Simulation summary

We ran r2SCAN with HSE06 band edges on BaP10 (Cmc2_1) and found that its n type limit below conduction band is -0.08 eV.
When beta-yttrium borohydride is calculated with r2SCAN with HSE06 band edges (remark: only lower bounds), the n type limit below conduction band is -1.13 eV.